DFT results

rigid-ion Morse (force field) gives tetragonal BaAl2ZrO6 [No. 123] a cell volume (Z = 1) of 105.6 Å³ and a volume per atom of 10.56 Å³.
r2SCAN+rVV10 gives Ag2PbCl4 [C2/m] a cell volume (14 atoms) of 372.5 Å³ and a volume per atom of 26.61 Å³.
HSE06 gives monoclinic Ba2Sc2O5 [No. 12] a cell volume (Z = 2) of 297.8 Å³.
HSE06 predicts that Bi2O3 [Pccn] has a cell volume of 384.0 Å³ and a number of formula units Z of 4.
r2SCAN gives orthorhombic Hf3Nb5C2N6 [No. 38] a cell volume (32 atoms) of 359.7 Å³ and a volume per atom of 11.24 Å³.
PET-OMat-S (machine-learned potential) gives tetragonal ordered Mo0.5W0.5 [No. 129] a cell volume of 63.92 Å³ and a number of atoms in the cell of 4.
HSE06 gives orthorhombic K4TlF5 [No. 71] a cell volume of 401.2 Å³ and a number of formula units Z of 2.
r2SCAN+U predicts that alpha-silver metavanadate has a cell volume (Z = 8) of 578.4 Å³ and a volume per atom of 14.46 Å³.
PET-OMAD-S (machine-learned potential) predicts that orthorhombic InAlAsBi [No. 59] has a cell volume (Z = 2) of 191.1 Å³ and a volume per atom of 23.89 Å³.
rVV10 predicts that tetragonal Mn5In2Al [No. 139] has a cell volume of 234.1 Å³ and a number of atoms in the cell of 16.
r2SCAN predicts that CsCl-type rubidium iodide [No. 221] has a cell volume of 87.11 Å³ and a number of formula units Z of 1.
LAK predicts that TaTe4 [P4/mcc] has a cell volume (Z = 2) of 319.5 Å³.
r2SCAN predicts that hexagonal InRe3N6 [No. 193] has a cell volume (Z = 2) of 236.2 Å³.
r2SCAN predicts that orthorhombic HfNbB4 [No. 71] has a cell volume (12 atoms) of 114.5 Å³.
PBEsol gives tetragonal Pb4CI4 [No. 139] a cell volume of 543.0 Å³ and a number of formula units Z of 2.
r2SCAN predicts that beta-NaFeO2-type lithium gallium sulfide has a cell volume of 321.0 Å³ and a number of atoms in the cell of 16.
r2SCAN+rVV10 predicts that monoclinic Cu2SiS3 has a cell volume of 413.5 Å³ and a number of atoms in the cell of 24.
r2SCAN+rVV10 predicts that cubic perovskite barium tin oxide has a cell volume of 69.85 Å³ and a number of formula units Z of 1.
r2SCAN predicts that orthorhombic Dy2Ni3Si5 [No. 72] has a cell volume (40 atoms) of 591.6 Å³.
PBEsol predicts that hexagonal Mo2AlN [No. 194] has a cell volume (8 atoms) of 100.5 Å³ and a volume per atom of 12.56 Å³.
MACE-MPA-0 (machine-learned potential) predicts that tetragonal AgCuAsO4 [No. 82] has a cell volume of 203.3 Å³ and a number of formula units Z of 2.
PBE+D3 gives trigonal In2AlP3 [No. 156] a cell volume (Z = 2) of 292.5 Å³ and a volume per atom of 24.38 Å³.
r2SCAN+U predicts that rhombohedral Sr4CoRe2O12 [No. 166] has a cell volume (hexagonal axes) of 713.6 Å³, a number of formula units Z of 3 and a volume per atom of 12.52 Å³.
rev-vdW-DF2 gives rock-salt tantalum monocarbide a cell volume (8 atoms) of 88.88 Å³ and a volume per atom of 11.11 Å³.
r2SCAN predicts that full-Heusler Co2CrGa has a cell volume of 182.6 Å³ and a number of atoms in the cell of 16.
r2SCAN gives monoclinic PdTe5 [No. 10] a cell volume of 177.5 Å³ and a number of atoms in the cell of 6.
r2SCAN+rVV10 gives orthorhombic TaCoNi [No. 63] a cell volume (12 atoms) of 151.5 Å³.
SevenNet-0 (machine-learned potential) predicts that orthorhombic Sr3BaHF7 [No. 38] has a cell volume of 424.4 Å³ and a number of formula units Z of 2.
PBEsol gives hexagonal InSb (indium(III) antimonide) [No. 194] a cell volume (Z = 2) of 111.1 Å³.
HSE06 gives monoclinic Hf3Sn7O20 [No. 10] a cell volume of 365.7 Å³, a number of formula units Z of 1 and a volume per atom of 12.19 Å³.
HSE06 predicts that tetragonal MgGa2GeN4 [No. 121] has a cell volume of 184.2 Å³ and a number of atoms in the cell of 16.
PBEsol gives HfZrMoAu [P4mm] a cell volume of 73.84 Å³ and a number of formula units Z of 1.